r2SCAN gives orthorhombic Na2GeO3 (Cmc21, orthorhombic) a strongest infrared line of 799 cm-1, a strongest infrared line's intensity of 429 km/mol, a total infrared intensity of 2270 km/mol and a highest polar longitudinal frequency of 868 cm-1. PBEsol+U predicts that triclinic CuMnO3 (P-1, triclinic) has a strongest infrared line of 499 cm-1, a strongest infrared line's intensity of 977 km/mol, a total infrared intensity of 3821 km/mol and a highest polar longitudinal frequency of 681 cm-1. r²SCAN+rVV10 and r²SCAN predicts that monoclinic GeP (C2/m) has a strongest infrared line of 359 cm-1, a strongest infrared line's intensity of 94.5 km/mol, a total infrared intensity of 259 km/mol and a highest polar longitudinal frequency of 384 cm-1. r²SCAN and HSE06 gives rutile-type PdF2 (P42/mnm) a strongest infrared line of 402 cm-1, a strongest infrared line's intensity of 398 km/mol, a total infrared intensity of 702 km/mol and a highest polar longitudinal frequency of 486 cm-1.